Computed values

monoclinic Ag₂S₄SiZn [Pc] | HSE06 | unit-cell volume (Z = 2) 338.6 Å³
orthorhombic CdCu₂SiTe₄ [Fmm2] | PBEsol | unit-cell volume (Z = 4) 875.3 Å³
monoclinic Al₄B₃GaP₈ [Cm] | PBEsol | unit-cell volume (32 atoms) 539.7 Å³ | volume per atom 16.86 Å³
trigonal STe₃ [P3₁21] | r2SCAN | unit-cell volume 402.7 Å³ | number of formula units Z 3
cubic Al₃LaMn [Pm3̄m] | PET-OMat-S (machine-learned potential) | unit-cell volume (5 atoms) 99.14 Å³
SnGe3Se4 [Pm] | r2SCAN+rVV10 | unit-cell volume 196.1 Å³ | number of atoms in the cell 8
Li2InAl [F-43m] | PBE | unit-cell volume 288.2 Å³ | number of formula units Z 4 | volume per atom 18.01 Å³
tetragonal Cu₂LaP₂ [I4/mmm] | r2SCAN | unit-cell volume (Z = 2) 170.6 Å³
tetragonal HfN₄Ta₄ [I4/m] | r2SCAN | unit-cell volume (18 atoms) 211.8 Å³
orthorhombic Ag₂Br₃Cs [Cmcm] | SevenNet-l3i5 (machine-learned potential) | unit-cell volume (24 atoms) 897.6 Å³
tetragonal Mg₄Sr₃ [I4/mmm] | r2SCAN | unit-cell volume (14 atoms) 492.5 Å³ | volume per atom 35.18 Å³
monoclinic MoTe₄W [Pm] | LDA | unit-cell volume 295.9 Å³ | number of formula units Z 2